- Sc₄Pd₅Ag in P4/mmm, tetragonal, (110) face, 7.0 Å thick film: GGA-PBEsol γ_surf 1.33 J/m2
- Ta₅W₄Ru in P4/mmm, tetragonal, (110) face, 4.5 Å thick film: GGA-PBEsol γ_surf 3.10 J/m2
- CaCu₂P₂ in I4/mmm, tetragonal, (101) face, P termination above Cu: r²SCAN γ_surf 0.73 J/m2
- Au₂SiS₃ in Cmce, orthorhombic, (001) face: r2SCAN+rVV10 γ_surf 0.40 J/m2
- half-Heusler ZrRuSb, (331) face: GGA-PBEsol γ_surf 1.58 J/m2
- Ca₂RuO₄ (dicalcium ruthenate) in P2₁/c, monoclinic, (11-1) face, O termination above Ca: r²SCAN γ_surf 1.28 J/m2
- NiSb2 in Pnnm, (010) surface, ending in Sb over Ni: r²SCAN γ_surf 0.85 J/m2
- CaWN₂ in P-6m2, hexagonal, (10-10) face: r²SCAN γ_surf 2.33 J/m2
- B11 TiAu, (101) face, Ti termination above Au: r²SCAN γ_surf 1.98 J/m2
- Al₂₃B₅₀ in P-1, triclinic, (010) face: r²SCAN γ_surf 1.90 J/m2
- Mg2Ni2Ga in C2/c, (11-1) surface, no spin: r²SCAN γ_surf 1.32 J/m2
- ordered Ga₀.₂₅Al₁.₇₅O₃ in R-3, rhombohedral, (01-12) face, a half layer of O termination above 4 O and GaAl₃: r²SCAN γ_surf 2.23 J/m2
- Hf2Zn in I4/mmm, (100) surface, 8.0 Å film: r²SCAN γ_surf 2.13 J/m2
- LiAu₇Al₂ in I4/mmm, tetragonal, (101) face: r²SCAN γ_surf 0.95 J/m2
- hematite (ferric oxide), (10-14) face: r²SCAN γ_surf 1.43 J/m2; vs observed: Fe2O3 (R-3c): mean surface energy = 1.35 J/m² (300 K)
- Li2CoSiO4 in Pna21, (210) surface, ending in 2 Li over 2 O: r2SCAN+U γ_surf 0.90 J/m2
- scheelite-type calcium molybdate in I4₁/a, tetragonal, (001) face, 2 O termination above CaMo: r²SCAN γ_surf 0.56 J/m2
- hexagonal dinickel silicide, (11-24) face, spin-unpolarized: GGA-PBEsol γ_surf 2.13 J/m2
- Ba₃TiO₅ in I4/mcm, tetragonal, (112) face: r²SCAN γ_surf 0.75 J/m2
- KNbS₂ in P6₃/mmc, hexagonal, (10-10) face, a half layer of KNb termination above S: r²SCAN γ_surf 1.10 J/m2
- stannite CuZn₂GaSe₄ in I-42m, tetragonal, (102) face: r2SCAN+rVV10 γ_surf 0.59 J/m2
- thenardite-type silver sulfate, (101) face: r2SCAN+rVV10 γ_surf 0.50 J/m2
- HfNbTi₃C₅ in I4mm, tetragonal, (110) face, 4.4 Å thick film: SevenNet-0 (machine-learned potential) γ_surf 1.66 J/m2
- InAl2BiSb2 in Imm2, (100) surface: r2SCAN+rVV10 γ_surf 0.62 J/m2
- KScSe2 in R-3m, (11-20) surface, 3.9 Å film: HISS (remark: doubtful: it includes the strain energy of another functional's geometry) γ_surf 0.36 J/m2
- Sc₄Pd₂AuZn in R-3m, rhombohedral, (10-11) face, a half layer of Zn termination above Sc: r²SCAN γ_surf 1.45 J/m2
- C₄N₄Te in P2₁2₁2₁, orthorhombic, (011) face: r2SCAN+rVV10 γ_surf 0.21 J/m2
- Ti₃Sn in Cmcm, orthorhombic, (001) face, Ti₃Sn termination above Ti₃Sn: r²SCAN γ_surf 1.61 J/m2
- CrB-type tantalum monoboride, (041) face: r²SCAN γ_surf 3.65 J/m2
- SrMg₂N₂ in P-3m1, trigonal, (20-21) face: r2SCAN+rVV10 γ_surf 1.20 J/m2
- Ti₂MnFe in Fm-3m, cubic, (110) face, 4.1 Å thick film: PET-OMat-S (machine-learned potential) γ_surf 2.22 J/m2
- Mg₃Bi₂Te in C2/m, monoclinic, (021) face: r2SCAN+rVV10 (remark: perhaps lowered by a distortion) γ_surf 0.35 J/m2